Computed values

At the r2SCAN meta-GGA level, BiGeSbO6 [#163] shows a bulk over shear modulus of 2.12, a longitudinal sound speed of 5.98 km/s, a transverse sound speed of 3.22 km/s, a mean sound speed of 3.59 km/s, a Debye temperature of 458 K and a minimum lattice thermal conductivity of 1.3 W/(m K). At the r2SCAN meta-GGA level, CuV2S4 [#216] shows a bulk over shear modulus of 2.42, a longitudinal sound speed of 6.22 km/s, a transverse sound speed of 3.21 km/s, a mean sound speed of 3.59 km/s, a Debye temperature of 416 K and a minimum lattice thermal conductivity of 1.1 W/(m K). At the r2SCAN meta-GGA level, Mg5MnPt6 [#71] (remark: metallic, and in good metals electrons carry most of the heat) shows a bulk over shear modulus of 2.14, a longitudinal sound speed of 4.38 km/s, a transverse sound speed of 2.35 km/s, a mean sound speed of 2.62 km/s, a Debye temperature of 314 K and a minimum lattice thermal conductivity of 0.82 W/(m K). According to r2SCAN+U, Sr2Mn3O8 [#12] has a bulk over shear modulus of 2.46, a longitudinal sound speed of 6.57 km/s, a transverse sound speed of 3.37 km/s, a mean sound speed of 3.78 km/s, a Debye temperature of 485 K and a minimum lattice thermal conductivity of 1.4 W/(m K). According to r2SCAN+rVV10, C3H3F3LiNO3S [#14] has a bulk over shear modulus of 1.80, a longitudinal sound speed of 3.46 km/s, a transverse sound speed of 1.96 km/s, a mean sound speed of 2.18 km/s, a Debye temperature of 285 K and a minimum lattice thermal conductivity of 0.80 W/(m K). At the r2SCAN+rVV10 level, SrAuScTe3 [#11] shows a bulk over shear modulus of 2.35, a longitudinal sound speed of 3.12 km/s, a transverse sound speed of 1.63 km/s, a mean sound speed of 1.82 km/s, a Debye temperature of 177 K and a minimum lattice thermal conductivity of 0.38 W/(m K). According to r2SCAN meta-GGA, Cu2BeSiSe4 [#121] has a bulk over shear modulus of 2.08, a longitudinal sound speed of 4.96 km/s, a transverse sound speed of 2.69 km/s, a mean sound speed of 3.00 km/s, a Debye temperature of 330 K and a minimum lattice thermal conductivity of 0.79 W/(m K). At the r2SCAN meta-GGA level, YbPd2Si2 [#139] (remark: metallic, and in good metals electrons carry most of the heat) shows a bulk over shear modulus of 2.62, a longitudinal sound speed of 4.68 km/s, a transverse sound speed of 2.35 km/s, a mean sound speed of 2.64 km/s, a Debye temperature of 306 K and a minimum lattice thermal conductivity of 0.79 W/(m K). At the r2SCAN meta-GGA level, Hf(SO4)2 [#62] shows a bulk over shear modulus of 1.93, a longitudinal sound speed of 5.54 km/s, a transverse sound speed of 3.07 km/s, a mean sound speed of 3.42 km/s, a Debye temperature of 449 K and a minimum lattice thermal conductivity of 1.3 W/(m K). According to r2SCAN meta-GGA, RhIrO4 [#109] (remark: metallic, and in good metals electrons carry most of the heat) has a bulk over shear modulus of 2.64, a longitudinal sound speed of 6.67 km/s, a transverse sound speed of 3.35 km/s, a mean sound speed of 3.76 km/s, a Debye temperature of 511 K and a minimum lattice thermal conductivity of 1.6 W/(m K). At the r2SCAN meta-GGA level, ordered Y4Sn0.5Ge2.5 [#82] (remark: metallic, and in good metals electrons carry most of the heat) shows a bulk over shear modulus of 1.58, a longitudinal sound speed of 4.79 km/s, a transverse sound speed of 2.81 km/s, a mean sound speed of 3.11 km/s, a Debye temperature of 315 K and a minimum lattice thermal conductivity of 0.67 W/(m K). According to r2SCAN meta-GGA, Na2ZnSiO4 [#7] has a bulk over shear modulus of 2.45, a longitudinal sound speed of 6.21 km/s, a transverse sound speed of 3.19 km/s, a mean sound speed of 3.58 km/s, a Debye temperature of 459 K and a minimum lattice thermal conductivity of 1.3 W/(m K).